hexagonal V4ZnC2As [P-6m2], uniaxial [11-20] strain of -1.5% | PBEsol+DMFT | maximum PM-phase persistent d-shell moment: 0.145 Bohr magnetons | largest instantaneous d-shell magnetic moment: 1.808 Bohr magnetons | quasiparticle mass enhancement: 1.212
orthorhombic CoFe7B4 [Amm2], external pressure of 6 GPa | PBEsol+DMFT | maximum PM-phase persistent d-shell moment: 1.078 Bohr magnetons | largest instantaneous d-shell magnetic moment: 1.989 Bohr magnetons | quasiparticle mass enhancement: 2.038
triclinic C11H15CuCl2N2O2 [P1], external pressure of 1 GPa | PBEsol+DMFT | maximum PM-phase persistent d-shell moment: 0.038 Bohr magnetons | largest instantaneous d-shell magnetic moment: 0.741 Bohr magnetons
monoclinic Ba3CoC4 [C2/m] | PBEsol+DMFT | maximum PM-phase persistent d-shell moment: 0.551 Bohr magnetons | largest instantaneous d-shell magnetic moment: 1.382 Bohr magnetons | quasiparticle mass enhancement: 1.745
PtRhCo8 [P4/m], +2% biaxial strain in the (001) plane | PBEsol+DMFT | maximum PM-phase persistent d-shell moment: 1.006 Bohr magnetons | largest instantaneous d-shell magnetic moment: 1.708 Bohr magnetons | quasiparticle mass enhancement: 2.673
CsCl-type FeSi, external pressure of 12 GPa | PBEsol+DMFT | maximum PM-phase persistent d-shell moment: 0.107 Bohr magnetons | largest instantaneous d-shell magnetic moment: 1.531 Bohr magnetons | quasiparticle mass enhancement: 1.284
δ-Al3Ni2 | PBEsol+DMFT | maximum PM-phase persistent d-shell moment: 0.031 Bohr magnetons | largest instantaneous d-shell magnetic moment: 0.937 Bohr magnetons | quasiparticle mass enhancement: 1.101
AuAgCo6In4 [P3m1] | PBEsol+DMFT | maximum PM-phase persistent d-shell moment: 1.868 Bohr magnetons | largest instantaneous d-shell magnetic moment: 1.967 Bohr magnetons
orthorhombic V2Rh3 [Immm] | PBEsol+DMFT | maximum PM-phase persistent d-shell moment: 0.334 Bohr magnetons | largest instantaneous d-shell magnetic moment: 1.887 Bohr magnetons | quasiparticle mass enhancement: 1.302
tetragonal Hf2Ir2Co2InSn [P-4m2], constrained to the Hf2Ir2Co2ZnIn lattice | PBEsol+DMFT | maximum PM-phase persistent d-shell moment: 0.984 Bohr magnetons | largest instantaneous d-shell magnetic moment: 1.573 Bohr magnetons | quasiparticle mass enhancement: 3.096
cubic Ba2NiSbO6 [Fm-3m] | PBEsol+DMFT | maximum PM-phase persistent d-shell moment: 0.713 Bohr magnetons | largest instantaneous d-shell magnetic moment: 1.413 Bohr magnetons | quasiparticle mass enhancement: 2.534
trigonal RuAg2Cu3 [P3m1], +2.4% equibiaxial strain in (0001), other strain components zero | PBEsol+DMFT | maximum PM-phase persistent d-shell moment: 0.508 Bohr magnetons | largest instantaneous d-shell magnetic moment: 1.610 Bohr magnetons | quasiparticle mass enhancement: 1.384
tetragonal W3Fe5 [P4/mmm] | PBEsol+DMFT | maximum PM-phase persistent d-shell moment: 1.506 Bohr magnetons | largest instantaneous d-shell magnetic moment: 2.169 Bohr magnetons
orthorhombic La4NiPdN4 [Cmmm], biaxial ε_∥ = +1.2%, (001) plane | PBEsol+DMFT | maximum PM-phase persistent d-shell moment: 0.004 Bohr magnetons | largest instantaneous d-shell magnetic moment: 0.776 Bohr magnetons | quasiparticle mass enhancement: 1.010
tetragonal Hf3V3Nb2Co4 [I4/mmm] | PBEsol+DMFT | maximum PM-phase persistent d-shell moment: 0.937 Bohr magnetons | largest instantaneous d-shell magnetic moment: 2.073 Bohr magnetons | quasiparticle mass enhancement: 1.582
cubic TiPtSi [F-43m] | PBEsol+DMFT | maximum PM-phase persistent d-shell moment: 0.055 Bohr magnetons | largest instantaneous d-shell magnetic moment: 1.573 Bohr magnetons
Rh6FeIr [P-6m2], 1 + 1 superlattice | PBEsol+DMFT | maximum PM-phase persistent d-shell moment: 2.694 Bohr magnetons | largest instantaneous d-shell magnetic moment: 2.906 Bohr magnetons
Ti3AlC [Pm-3m] | PBEsol+DMFT | maximum PM-phase persistent d-shell moment: 0.121 Bohr magnetons | largest instantaneous d-shell magnetic moment: 1.602 Bohr magnetons | quasiparticle mass enhancement: 1.183
tetragonal MnAl [P4/mmm], uniaxial [001] strain of -0.75% | PBEsol+DMFT | maximum PM-phase persistent d-shell moment: 2.243 Bohr magnetons | largest instantaneous d-shell magnetic moment: 2.748 Bohr magnetons
tetragonal Ti2FeIrCo2Al2 [P-4m2] | PBEsol+DMFT | maximum PM-phase persistent d-shell moment: 0.348 Bohr magnetons | largest instantaneous d-shell magnetic moment: 1.653 Bohr magnetons | quasiparticle mass enhancement: 1.562
Co5Ni2, thin film exposing the (001) face, slab thickness ca. 11 Å, Miller indices {210} in the underlying cubic lattice, Fe substitution at the outermost Co positions | PBEsol+DMFT | maximum PM-phase persistent d-shell moment: 2.789 Bohr magnetons | largest instantaneous d-shell magnetic moment: 2.928 Bohr magnetons
rhombohedral LiLa2FeO6 [R-3], Cd_Li center, substituted fraction x = 1/4 | PBEsol+DMFT (remark: not the ground state) | maximum PM-phase persistent d-shell moment: 2.915 Bohr magnetons | largest instantaneous d-shell magnetic moment: 3.167 Bohr magnetons
cubic TaNi7 [Fm-3m] | PBEsol+DMFT | maximum PM-phase persistent d-shell moment: 0.373 Bohr magnetons | largest instantaneous d-shell magnetic moment: 1.057 Bohr magnetons | quasiparticle mass enhancement: 1.786
rhombohedral Sc2Rh3In2 [R-3m] | PBEsol+DMFT | maximum PM-phase persistent d-shell moment: 0.027 Bohr magnetons | largest instantaneous d-shell magnetic moment: 1.177 Bohr magnetons | quasiparticle mass enhancement: 1.040